tetragonal Zr3Ir2Zn (P4/mmm, tetragonal) | DFT (r2SCAN) | ε2 at 0.5 eV excluding the intraband (Drude) term 42 | ε2 at 0.75 eV excluding the intraband (Drude) term 39 | ε2 at 1 eV excluding the intraband (Drude) term 42 | ε2 at 1.25 eV excluding the intraband (Drude) term 33 | ε2 at 1.5 eV excluding the intraband (Drude) term 31 | ε2 at 2 eV excluding the intraband (Drude) term 21
mazorite (Ba3(PO4)2), F atom occupying an O lattice site, Wyckoff position 6c at (0, 0, 0.33), growth conditions giving the defect its lowest formation energy | r²SCAN with HSE06 band edges | formation energy at the VBM for charge state +1 -2.55 eV | formation energy at the VBM for charge state 0 2.72 eV | formation energy at the VBM for charge state -1 6.87 eV
monoclinic MgMnO2 (P21/m, monoclinic) | r²SCAN+U | formation energy relative to the convex hull 19 meV/atom | density 4.55 g/cm³
amorphous Al52Hf24Zr16Ti8 oxide | r²SCAN+rVV10 (remark: a learned potential made the glass) | vibrational specific heat (harmonic, T = 500 K) 0.570 kJ/(kg K) | vibrational specific heat (harmonic, T = 600 K) 0.595 kJ/(kg K)
hexagonal ScAu2Al (P63/mmc, hexagonal) | DFT (r2SCAN) | Sc 3d orbital occupancy per atom 1.8 | centre of gravity of the occupied Sc 3d states with respect to the Fermi energy -2.61 eV | Au 5d orbital occupancy per atom 9.6 | centre of gravity of the occupied Au 5d states with respect to the Fermi energy -5.69 eV | Al 3p orbital occupancy per atom 2.6 | centre of gravity of the occupied Al 3p states with respect to the Fermi energy -3.67 eV
orthorhombic BaSb2Xe5F22(010) (Fmmm, orthorhombic), F termination above 4 F, from the bulk band edges | DFT (r2SCAN) | surface ionization energy 9.7 eV
Nb3SeS3 (P63/m) | hybrid DFT (HSE06) | computed E_gap 0.0 eV
Tl2RuBr6 (P4/mnc) | r²SCAN+rVV10 | shortest Ru–Br bond length 2.47 Å | shortest Tl–Br bond length 3.39 Å